Calculations on AlSb with PBEsol yield a cell volume of 234.7 Å³, a number of atoms in the cell of 8 and a volume per atom of 29.34 Å³.
Calculations on TiNiSi in C2/m with SevenNet-0 (machine-learned potential) yield a unit cell volume (12 atoms) of 160.4 Å³.
With MACE-MPA-0 (machine-learned potential), we obtain for MgAgAs-type PtTiGe a unit cell volume of 215.5 Å³ and a number of atoms in the cell of 12.
Calculations on Li₂KCs₂SiSe₂ in #111 with r2SCAN+rVV10 yield a cell volume V of 941.4 Å³, a number of formula units Z of 4 and a volume per atom of 29.42 Å³.
Calculations on ordered Ta₂.₅Nb₀.₅Rh in #115 with r2SCAN+SOC yield a cell volume V (8 atoms) of 135.7 Å³.
Calculations on AlGaIn₆N₈ in #156 with PBEsol yield a unit cell volume of 227.4 Å³ and a number of formula units Z of 1.
Calculations on Sc₂LaN₃ in #44 with r2SCAN yield a cell volume V (12 atoms) of 169.8 Å³.
With HSE06, we obtain for Sc₂Se₂Te in #71 a unit cell volume (10 atoms) of 269.8 Å³.
Calculations on Ni₂CoZr₈ in #139 with r2SCAN yield a unit cell volume (22 atoms) of 436.5 Å³.
With PBEsol, we obtain for RhNiSi4 in C2/m a cell volume (Z = 2) of 168.6 Å³.
Calculations on HoBr₂F in #63 with r2SCAN+rVV10 yield a volume of the conventional unit cell (16 atoms) of 421.8 Å³ and a volume per atom of 26.36 Å³.
Calculations on Ir₂RuO₆ in #136 with r2SCAN yield a cell volume V of 190.1 Å³ and a number of atoms in the cell of 18.
With r2SCANh, we obtain for Ti7Sn16SiO32 in I222 a volume of the conventional unit cell of 1687 Å³ and a number of atoms in the cell of 112.
Calculations on ZnMgSSe in #25 with PBEsol yield a unit cell volume of 89.70 Å³ and a number of formula units Z of 1.
Calculations on Sn₂Ag₂Sr in #59 with PET-OMat-S (machine-learned potential) yield a volume of the conventional unit cell of 263.1 Å³ and a number of formula units Z of 2.
With r2SCAN+rVV10, we obtain for stibiotantalite (TaSbO₄) a conventional cell volume (Z = 4) of 319.2 Å³ and a volume per atom of 13.30 Å³.
Calculations on CuZr in Cm with MACE-MPA-0 (machine-learned potential) yield a unit cell volume (Z = 8) of 284.6 Å³.
With MS-B86bl, we obtain for KS₈ in #119 a unit cell volume of 651.5 Å³ and a number of atoms in the cell of 18.
Calculations on La₃Ba₃AsP₂Se₃ in #8 with r2SCAN yield a cell volume of 779.0 Å³, a number of atoms in the cell of 24 and a volume per atom of 32.46 Å³.
With optPBE-vdW, we obtain for In₂RhCa in #63 a unit-cell volume of 366.2 Å³ and a number of formula units Z of 4.
Calculations on Ir₂LaSi₂ in #129 with r2SCAN yield a cell volume (Z = 2) of 176.0 Å³ and a volume per atom of 17.60 Å³.
Calculations on MgZn2SSe2 in P-3m1 with PET-OMat-S (machine-learned potential) yield a unit cell volume (6 atoms) of 114.0 Å³ and a volume per atom of 19.01 Å³.
Calculations on Ga₄As₃P in #38 with r2SCAN yield a conventional cell volume of 373.1 Å³ and a number of formula units Z of 2.
With r2SCAN, we obtain for alpha-PbO₂ in #60 a cell volume V of 164.4 Å³ and a number of formula units Z of 4.
Calculations on SrLi₂PH in #63 with PET-OMAD-S (machine-learned potential) yield a conventional cell volume (20 atoms) of 317.7 Å³ and a volume per atom of 15.89 Å³.
Calculations on LiNa₄F₅ in #139 with PET-MAD-S 1.6 (machine-learned potential) yield a conventional cell volume of 229.7 Å³ and a number of formula units Z of 2.
With PET-OMat-S (machine-learned potential), we obtain for InMgMn₆C₂ in #225 a volume of the conventional unit cell of 477.9 Å³ and a number of formula units Z of 4.
Calculations on C15 Be₂Cu with r2SCAN+rVV10 yield a cell volume V of 210.7 Å³ and a number of atoms in the cell of 24.
With r2SCAN+D3(BJ), we obtain for ordered In₀.₅Al₀.₅Ag₃ in #123 a unit-cell volume of 136.9 Å³ and a number of atoms in the cell of 8.
Calculations on CoNi5PdSb in I212121 with PET-OMat-S (machine-learned potential) yield a volume of the unit cell (Z = 4) of 401.3 Å³.
With r2SCAN, we obtain for Be₂BPN₄ in #121 a unit cell volume of 114.7 Å³, a number of formula units Z of 2 and a volume per atom of 7.170 Å³.
Calculations on Sr3SbAs2 in P-62m with r2SCAN+rVV10 yield a conventional cell volume (Z = 2) of 393.2 Å³.